Simulation summary

[TM] tetragonal TiMo₅Ge₂ (titanium molybdenum germanide) [P4̄m2]: unit cell volume = 119.7 Å³, number of formula units Z = 1
[r2SCAN+rVV10] monoclinic PuCI [C2/m]: conventional cell volume (12 atoms) = 293.6 Å³